r2SCAN+rVV10 run on C16H16N2O (space group P-1, no. 2) finished: distance to the next valence band = 0.19 eV
r2SCAN with HSE06 band edges run on Zn3BeSe4 (space group I-42m, no. 121), missing beryllium atom finished: emission width at 300 K (electron capture at charge -1) = 0.32 eV
r²SCAN run on Pd3BiTe (space group P2/m, no. 10) finished: interband ε2 (3 eV) = 8.2, interband ε2 (5 eV) = 5.9
r2SCAN+D4 run on ordered SbTe0.5S2.5 (space group Cmcm, no. 63) finished: volume = 30.0 Å³ per atom